Computed values

Formula; Space group; Method; Result
monoclinic barium titanium trisulfide (BaTiS₃); P2₁/m; r2SCAN+rVV10 shifted to the HSE06 gap; "calculated onset energy in excess of the band gap Eg 0.15 eV; photon energy at which the direct absorption coefficient reaches 10 μm⁻¹ 2.21 eV; linear absorption coefficient (direct transitions, 589 nm) 2.3 per μm; ideal solar conversion efficiency of a 0.5 micron thick PV cell without phonon-assisted absorption 21.5 %"
monoclinic MnAs₄; C2/m; r2SCAN; "C44 25.1 GPa; C55 33.1 GPa; C66 30.3 GPa; C15 -21.6 GPa; C25 -11.8 GPa; C35 -12.0 GPa"